First-principles data

ordered LiIn0.5Al0.5Te2 (#82) by r2SCAN+rVV10 => E_form -0.8 eV/atom
Ta2VMo (P4/mmm) by DFT-r2SCAN => Ta 5d electron count per atom (filled states) 4.0, normalized first moment of the occupied Ta 5d projected density of states about EF -2.08 eV, V 3d electron count per atom (filled states) 3.9, normalized first moment of the occupied V 3d projected density of states about EF -1.58 eV, Mo 4d electron count per atom (filled states) 5.4, normalized first moment of the occupied Mo 4d projected density of states about EF -2.10 eV
Sr5(AsO4)3F apatite, carriers: electrons by DFT-HSE06 => smallest HSE06 direct gap between the first and second conduction bands near the band edge (up to 5 eV) 1.64 eV
γ-erbium disilicate by r2SCAN+rVV10 => theoretical density 6.08 g/cc, energy above the lowest-energy combination of other phases -24 meV atom⁻¹; vs expt.: density 5.98 g/cm³ (X-ray density)